DFT results

With DFT-r2SCAN, we obtain for a NiP₃W₂(100) slab (C2/m) (terminated by a half-occupied layer of Ni, with P beneath) a direction-averaged surface stress (tensile positive) of 1.3 N/m.